Computed values

intermetallic Pd4Bi3 [I4/mmm] by r2SCAN meta-GGA => absorption of a small sphere in water (400 to 700 nm) 17 μm²/μm³, absorption of a small sphere in water (700 to 1350 nm) 4.1 μm²/μm³
bismuth vanadium oxide (BiV5O10) [C2/m] by r2SCAN+U shifted to the HSE06 gap => refractive index at long wavelengths 3.10, electronic permittivity 9.59, refractive index at 589 nm 2.71, birefringence at long wavelengths 0.211, birefringence at 589 nm 1.268, onset of direct absorption at 1 per μm 0.97 eV
SbBO3 [C2/c] by r2SCAN + SOC => valence spin splitting 0.00 meV, valence spin splitting coefficient α 0.00 eV Å, conduction spin splitting 0.00 meV, conduction spin splitting coefficient α 0.00 eV Å
calcium protactinium plutonium nitride (Ca3Pa2PuN6) [C2/m] by r2SCAN meta-GGA => formation energy -1.6 eV per atom
strontium gadolinium molybdenum oxide (Sr2GdMoO6) [P21/c] by r2SCAN+U => calculated least direct gap 1.29 eV
Li2WO4 (lithium tungstate) [I-4] by r2SCAN meta-GGA => magnetic moment 0.0 μB per atom
Pt(111) on ZrSiO4(101) (zircon structure) by r2SCAN+rVV10 (remark: this method failed a lab check: a work of adhesion's change between two substrates) => work of separation 1.14 J/m², work of adhesion (at most twice the metal's surface energy) 1.14 J/m², contact angle 117 degrees
(01-2) N4H16KMgZn6In2F21 surface [P1] by r2SCAN meta-GGA => surface energy 0.4 J/m²
Al2MgTeO6 [C2/c], at 300 kelvin by r2SCAN meta-GGA => lattice thermal conductivity within one 100 nm grain (a) 5.2 W/(m K), lattice thermal conductivity within one 100 nm grain (b) 4.3 W/(m K), lattice thermal conductivity within one 100 nm grain (c) 7.5 W/(m K)
titanium gallium silicide (Ti6GaSi) [P-6m2] by r2SCAN meta-GGA => shear modulus 38.8 GPa, Young's modulus 106 GPa, Poisson ratio 0.37, density 5.06 g/cm³, hydrostatic bulk modulus 133 GPa, universal anisotropy index 4.9
V2Cr3Ru [R-3m] by MS0 => volume 13 Å³ per atom
RuSiO4 [I-4] by r2SCAN meta-GGA => calculated least direct gap 0.91 eV